Computed values

[MS2] BaPtTeS₆ in P3̄1m (remark: doubtful: it includes the strain energy of another functional's geometry): E − E(P312 ordering) = 110.7 meV/atom